First-principles data

Formula & Space group & Functional & Result \\
\hline
MgCr2F12 & P-1, no. 2 & r²SCAN+U+rVV10 & Curie point temperature 4.1 K; T_ord (mean field) 7.6 K; Curie-Weiss temperature θ_CW 7.6 K; magnon bandwidth W 6.7 meV; spin stiffness D 7.5 meV Å²; exchange stiffness constant 0.03 pJ/m \\
Ag2Zn2F7 & Fd-3m, no. 227 & r2SCAN & Curie point temperature 123 K; T_ord (mean field) 183 K; Curie-Weiss temperature θ_CW 183 K; magnon bandwidth W 260 meV \\
Ta6VMn5 & Cmmm, no. 65 & r2SCAN & Curie point temperature 186 K; T_ord (mean field) 244 K; Curie-Weiss temperature θ_CW 244 K; magnon bandwidth W 257 meV \\
CoReF6 & R-3, no. 148 & r²SCAN+U & Curie point temperature 118 K; T_ord (mean field) 164 K; Curie-Weiss temperature θ_CW -169 K; magnon bandwidth W 29 meV \\